First-principles data

r2SCAN with HSE06's shift predicts that a-Ge–Sb–Te (9 at.% Ge, 53 at.% Sb and 38 at.% Te) (remark: a learned potential made the glass) has a refractive index at 1550 nm of 5.535.
r2SCAN with HSE06's shift predicts that amorphous Si13Te87 (remark: a learned potential made the glass) has a refractive index at 1550 nm of 4.371.
r2SCAN with HSE06's shift predicts that a-Ge–Te–Se (16 at.% Ge, 63 at.% Te and 21 at.% Se) (remark: a learned potential made the glass) has a refractive index at 1550 nm of 4.054.
r2SCAN with HSE06's shift gives a-Sb–Se (54 at.% Sb and 46 at.% Se) (remark: a learned potential made the glass) a refractive index at 1550 nm of 4.397.
r2SCAN with HSE06's shift predicts that a-Ge–Si–Sb–Se (12 at.% Ge, 7 at.% Si, 45 at.% Sb and 36 at.% Se) (remark: a learned potential made the glass) has a refractive index at 1550 nm of 4.304.
r2SCAN with HSE06's shift gives a-In–Te–Se–S (20 at.% In, 14 at.% Te, 46 at.% Se and 20 at.% S) (remark: a learned potential made the glass) a refractive index at 1550 nm of 3.088.